At the r2SCAN+rVV10 level, monoclinic Sb$_2$AsSe in #8 shows a unit-cell volume (8 atoms) of 208.4 Å³.
According to rev-vdW-DF2, orthorhombic Sn$_5$Se$_4$Te in #71 has a unit-cell volume (20 atoms) of 589.7 Å³.
At the PW91 level, monoclinic Ni$_2$IrTiSi$_4$ in #6 shows a unit-cell volume of 105.5 Å³ and a number of atoms in the cell of 8.
At the r2SCAN level, tetragonal RuGdPO in #129 shows a unit-cell volume of 127.5 Å³, a number of formula units Z of 2 and a volume per atom of 15.94 Å³.
At the MACE-MPA-0 (machine-learned potential) level, Fe2Ni in Immm shows a unit-cell volume (Z = 2) of 69.10 Å³.
According to MS2, chalcopyrite cadmium germanium diphosphide has a unit-cell volume (16 atoms) of 355.4 Å³.
At the r2SCAN+D3(BJ) level, wurtzite zinc monoselenide in #186 shows a unit-cell volume of 89.07 Å³ and a number of atoms in the cell of 4.
At the LDA level, trigonal Sn$_4$Ge$_9$Si$_3$ in #156 shows a unit-cell volume of 383.7 Å³, a number of atoms in the cell of 16 and a volume per atom of 23.98 Å³.
At the r2SCAN+rVV10 level, hexagonal Bi$_2$RhLa$_6$ in #189 shows a unit-cell volume (9 atoms) of 287.4 Å³.
According to RPBE, otavite (cadmium(II) carbonate) in #167 has a unit-cell volume (hexagonal axes) of 377.4 Å³, a number of atoms in the cell of 30 and a volume per atom of 12.58 Å³.
At the r2SCAN+rVV10 level, CsBiTe2 in R-3m shows a unit-cell volume (hexagonal axes) of 484.8 Å³, a number of formula units Z of 3 and a volume per atom of 40.40 Å³.
At the r2SCAN+rVV10 level, monoclinic BaTlPS$_4$ in #11 shows a unit-cell volume of 373.5 Å³, a number of formula units Z of 2 and a volume per atom of 26.68 Å³.